Crystal  Space group  Theory  Result
tetragonal Ga₄Ti₂Y  #139  PBE  volume of the unit cell 250.7 Å³; number of formula units Z 2; volume per atom 17.91 Å³
V2Mn  I4/mmm  LDA  volume of the unit cell (6 atoms) 69.76 Å³
orthorhombic TlCs₂Cl₃  #71  SCAN+rVV10  volume of the unit cell 456.5 Å³; number of formula units Z 2
MoCu2  R-3m  PBEsol  volume of the unit cell (hexagonal axes) 116.8 Å³; number of atoms in the cell 9
HfCu  P4mm  r2SCAN  volume of the unit cell (Z = 3) 100.4 Å³
pyrite-type GeN₂  -  r2SCAN-L  volume of the unit cell (12 atoms) 104.0 Å³
rhombohedral BAlAsSb  #160  rSCAN  volume of the unit cell (hexagonal axes) 254.8 Å³; number of formula units Z 3; volume per atom 21.24 Å³
Ru7Co  Fm-3m  HSE06  volume of the unit cell (32 atoms) 412.7 Å³; volume per atom 12.90 Å³
CsCl-type PdMg  #221  MACE-MPA-0 (machine-learned potential)  volume of the unit cell 32.14 Å³; number of formula units Z 1
monoclinic SnCoNa₂O₄  #10  HISS  volume of the unit cell (Z = 1) 90.17 Å³; volume per atom 11.27 Å³
orthorhombic Hf₂Ge₃Si  #51  r2SCAN  volume of the unit cell 208.9 Å³; number of formula units Z 2
monoclinic TcLi₂Na₂O₄  #12  r2SCAN  volume of the unit cell (Z = 2) 201.8 Å³; volume per atom 11.21 Å³
NbTiCN  P3m1  r2SCAN  volume of the unit cell 43.89 Å³; number of atoms in the cell 4; volume per atom 10.97 Å³
orthorhombic InBAl₂Sb₄  #25  revPBE  volume of the unit cell 232.4 Å³; number of atoms in the cell 8
triclinic Al₇Ga₅Cu₁₂S₂₄  #1  r2SCAN  volume of the unit cell 887.0 Å³; number of atoms in the cell 48; volume per atom 18.48 Å³
trigonal Zn₂Cd₄S₃Te₃  #156  r2SCANh  volume of the unit cell (12 atoms) 333.8 Å³
2H-germanium  -  AM05  volume of the unit cell 93.89 Å³; number of atoms in the cell 4
hexagonal Fe₃Nb₂Ge  #194  PBE  volume of the unit cell (Z = 2) 164.6 Å³
orthorhombic Al₂Ga₅InP₂As₆  #42  r2SCAN  volume of the unit cell 1458 Å³; number of formula units Z 4; volume per atom 22.79 Å³
rhombohedral Nb₃Ru₂N₅  #166  PBE  volume of the unit cell (hexagonal axes) 313.4 Å³; number of atoms in the cell 30; volume per atom 10.45 Å³
rock-salt cadmium oxide  -  PET-OMat-S (machine-learned potential)  volume of the unit cell 109.5 Å³; number of atoms in the cell 8
monoclinic Au₆PdTi  #12  EAM (force field)  volume of the unit cell (16 atoms) 271.2 Å³; volume per atom 16.95 Å³
tetragonal BiHfSc  #129  r2SCAN  volume of the unit cell (Z = 2) 144.9 Å³
tetragonal HfSiGe₂  #115  PET-OMAD-S (machine-learned potential)  volume of the unit cell 95.94 Å³; number of atoms in the cell 4; volume per atom 23.98 Å³